First-principles data

Within DFT-r2SCAN, cubic LuO6PoRa2 in Fm-3m, cubic is found to have a bare intraband plasma frequency ħω_p of 2.40 eV, a first (lowest) plasmon energy of 1.04 eV, an interband threshold energy E_ib of 1.70 eV, a transparency window width above the plasmon energy of 0.66 eV, a solar absorptance α_s (opaque) of 79 % and a T_vis of a 10 nm film of 77 %.
Within DFT-r2SCAN, YIr2In5 in Immm is found to have a bare intraband plasma frequency ħω_p of 4.27 eV, a lowest principal unscreened plasma frequency of 3.94 eV, a first (lowest) plasmon energy of 13.35 eV, a solar absorptance α_s (opaque) of 43 %, a T_vis of a 10 nm film of 24 % and a hyperbolic bandwidth of 0.00 eV.